First-principles data

trigonal MgO2H2(0001) on top of trigonal CaMg2Sb2(0001) by r2SCAN+rVV10 with HSE06 band edges => valence offset (film less substrate) -4.66 eV, conduction offset (film less substrate) 0.713 eV
RbRuCl6 (space group R-3m, No. 166), 99Ru Mössbauer spectrum by r2SCAN+rVV10 => isomer shift against Ru metal (Ru) -0.15 mm/s, quadrupole coupling (Ru) 0.10 mm/s, field gradient Vzz (Ru) 1.24 ×10²¹ V/m², field gradient's asymmetry (Ru) 0.00
scheelite-type calcium molybdate (space group I41/a, No. 88), under biaxial strain of +1% in the (001) plane by DFT (PBEsol) => energy relative to the unstrained cell 1.299 meV/atom, mean in-plane stress, positive in tension 1.592 GPa
Yb3SiO (space group Pnma) by DFT (r2SCAN) => plasma frequency 0.91 eV, rms Fermi velocity 1.65 ×10⁵ m/s, resistivity times mean free path 122 ×10⁻¹⁶ Ω m², lowest plasma frequency 0.90 eV, highest plasma frequency 0.92 eV, resistivity times mean free path along best axis 119 ×10⁻¹⁶ Ω m²
TaNi2Se2S (space group P21/m, No. 11), (10-1) facet, nonmagnetic calculation by r2SCAN+rVV10 => surface energy 0.19 J/m2
NiPd5Si3 (space group I-4m2, No. 119), ε_[100] = -1.5%, uniaxial by SevenNet-l3i5 (machine-learned potential) => volume 15.3 Å³/atom
Zr2SbS (space group R3m) by DFT (r2SCAN) => elastic constant (C11) 183 GPa, elastic constant (C12) 64.2 GPa, elastic constant (C13) 95.9 GPa, elastic constant (C33) 205 GPa, elastic constant (C44) 84.1 GPa, elastic constant (C14) -16.3 GPa
Sr2MnHfO6 (space group P4/mmm, No. 123) by r2SCAN+U shifted to the HSE06 gap => refractive index at long wavelengths 2.32, electronic permittivity 5.37, refractive index at 589 nm 2.76, birefringence at long wavelengths 0.161, birefringence at 589 nm 0.612, onset of direct absorption at 1 per μm 1.64 eV
TlZnRhI6 (space group P312, No. 149) by PET-MAD-S 1.6 (machine-learned potential) => lowest optical phonon at the zone centre (negative if imaginary) 22.05 cm⁻¹
La3YBi2 (space group P-4m2, No. 115) by r2SCAN+rVV10 (remark: metallic, and in good metals electrons carry most of the heat) => bulk over shear modulus 2.08, longitudinal sound speed 3.34 km/s, transverse sound speed 1.81 km/s, mean sound speed 2.02 km/s, Debye temperature 186 K, minimum lattice thermal conductivity 0.37 W/(m K)
Y2RuSn (space group P4/mmm, No. 123) by DFT (r2SCAN) => volume 23.4 Å³/atom
Cr3Ge contact to gallium nitride (000-1) by r2SCAN with HSE06 band edges (remark: this method failed its lab check) => electron barrier 0.76 eV, hole barrier 2.40 eV
C16H17N3O2 (space group P-1, No. 2) by r2SCAN+rVV10 => hole mass (at 4° from a) 5.6 m_e, hole mass (at 8° from c) 28 m_e
ScRhGaAl4 (space group P4/mmm, No. 123) by DFT (r2SCAN) => shear modulus 70.0 GPa, Young's modulus 173 GPa, Poisson ratio 0.24, density 4.61 g/cm³, hydrostatic bulk modulus 109 GPa, universal anisotropy index 0.21
CoTeSe (space group P3m1, No. 156) by r2SCAN+rVV10 => mean Bader charge (Co) 0.31 e, mean Bader charge (Te) 0.06 e, mean Bader charge (Se) -0.37 e
CuPt-ordered In2AsP, native P interstitial by r2SCAN+rVV10 with HSE06 band edges => zero phonon line (electron capture at charge +1) 0.59 eV, relaxation energy (electron capture at charge +1) 1.07 eV, mean phonon energy (electron capture at charge +1) 15 meV, lower bound on the Huang Rhys factor (electron capture at charge +1) 72.2, classical barrier to nonradiative capture (electron capture at charge +1) 0.05 eV
BaHgPaCl6 (space group P-31c) by r2SCAN+rVV10 => other spins edge below the valence band top 0.94 eV, other spins edge above the conduction band bottom 0.39 eV
TaMoCN (space group Imm2, No. 44) by DFT (r2SCAN) => elastic constant (C44) 246 GPa, elastic constant (C55) 236 GPa, elastic constant (C66) 271 GPa
NiIr2Zn (space group Cm, No. 8) by DFT (r2SCAN) => field gradient Vzz (Ni) -1.95 ×10²¹ V/m², field gradient's asymmetry (Ni) 0.59, quadrupole coupling size (Ni) 7.65 MHz, highest NQR line (Ni) 4.04 MHz, field gradient Vzz (Zn) -4.11 ×10²¹ V/m², field gradient's asymmetry (Zn) 0.37
MgV3O7 (space group Pmmn) by r2SCAN+U => volume 12.0 Å³/atom
V2B (space group I4/mcm, No. 140) by PET-OMAD-S (machine-learned potential) (remark: without LO-TO splitting) => highest zone-center phonon frequency 616 cm-1
CrGeSe3 (space group R-3, No. 148), at T = 600 K by r2SCAN+rVV10 => median speed (heat carriers along the best direction) 2.3 km/s, median lifetime (heat carriers along the best direction) 18 ps
RbHfF5 (space group Cmce, No. 64), Nb replacing Hf by r2SCAN with HSE06 band edges => zero phonon line (hole capture at charge 0) 5.26 eV, relaxation energy (hole capture at charge 0) 1.41 eV, mean phonon energy (hole capture at charge 0) 62 meV, lower bound on the Huang Rhys factor (hole capture at charge 0) 22.7, classical barrier to nonradiative capture (hole capture at charge 0) 2.63 eV, emission peak if radiative (hole capture at charge 0) 3.85 eV
CaMgAgZn (space group F-43m, No. 216) by DFT (r2SCAN) => formation energy -0.19 eV/atom
YAlCO (space group P63mc, No. 186) by hybrid DFT (HSE06) => volume 13.3 Å³/atom
Cs2LiScCl6 (space group R-3m, No. 166) by r2SCAN+rVV10 => field gradient Vzz (Li) 0.019 ×10²¹ V/m², field gradient's asymmetry (Li) 0.00, quadrupole coupling size (Li) 0.019 MHz, highest NQR line (Li) 0.009 MHz
orthorhombic bismuth indate (100) on top of cubic potassium zinc fluoride (110) by r2SCAN+rVV10 with HSE06 band edges => valence offset (film less substrate) 1.82 eV
LaHfZrIr2 (space group I-4m2, No. 119) by DFT (r2SCAN) => resistivity times mean free path along worst axis 20.8 ×10⁻¹⁶ Ω m²
Sr2ScPt7P3 (space group I-4m2) by DFT (r2SCAN) => states at the Fermi level 0.30 per eV per atom
anti-Ruddlesden-Popper Ca4Sb2O (space group I4/mmm, No. 139), holes by r2SCAN+SOC => Seebeck coefficient at 900 K (doping 1e+18 per cm³) 579 μV/K, Seebeck coefficient at 900 K (doping 1e+19 per cm³) 387 μV/K, Seebeck coefficient at 900 K (doping 1e+20 per cm³) 200 μV/K, Seebeck coefficient at 900 K (doping 1e+21 per cm³) 70 μV/K
2H-tungsten disulfide, C replacing S adjacent to O replacing S by hybrid DFT (HSE06) (remark: C_S–O_S(0) has its parts in two layers; shallow levels aren't counted) => highest stable charge 0 e
interface of gallium antimonide with AlGaSb (Al fraction 0.3125), coherently strained to (001)-oriented GaSb by HSE06+SOC => electron barrier from the first layer into the second 0.256 eV, hole barrier from the first layer into the second 0.139 eV, calculated first layer's gap 0.589 eV, calculated second layer's gap 0.984 eV